Simulation summary

## TaMo3Au2 [Amm2]
r2SCAN meta-GGA results
cell volume (12 atoms): 197.5 Å³
volume per atom: 16.46 Å³

## MgCo3Zn2 [P6/mmm, No. 191]
r2SCAN meta-GGA results
cell volume (6 atoms): 83.34 Å³

## Si4CSn3 [Cm, No. 8]
GFN1-xTB (tight binding) results
remark: doubtful: it relaxed to a cell whose proportions differ from the given one's by over 8%
cell volume: 282.4 Å³
number of atoms in the cell: 16

## CsK3Cl4 [Pm-3m, No. 221]
PET-OMAD-S (machine-learned potential) results
cell volume: 271.0 Å³
number of formula units Z: 1
volume per atom: 33.88 Å³

## Fe6WO12 [R-3, No. 148]
HSE06 hybrid DFT results
cell volume (hexagonal axes): 583.1 Å³
number of formula units Z: 3
volume per atom: 10.23 Å³

## C8H7SbSe2 [P21, No. 4]
HSE06+D3 results
cell volume: 527.1 Å³
number of atoms in the cell: 36

## C16H2O6N16Se18S2 [P-1]
HSE06+D3 results
cell volume: 1046 Å³
number of atoms in the cell: 60
volume per atom: 17.43 Å³

## BiSb [C2/m]
r2SCAN+rVV10 results
cell volume: 268.5 Å³
number of formula units Z: 4